Task: estimate the PET-OMAD-S (machine-learned potential) result for ordered Cd0.5Zn0.5Se in P3m1, no. 156.
Answer: lowest zone-center optical phonon frequency (negative if imaginary) 41.24 cm-1, average linear thermal expansion coefficient at room temperature 6.879 ×10⁻⁶ K⁻¹, basal-plane linear expansion coefficient α⊥ at room temperature 11.00 ×10⁻⁶ K⁻¹, linear thermal expansivity along c at room temperature -1.361 ×10⁻⁶ K⁻¹, Grüneisen parameter at room temperature 0.718 and Cp at room temperature 48.04 J/(mol K)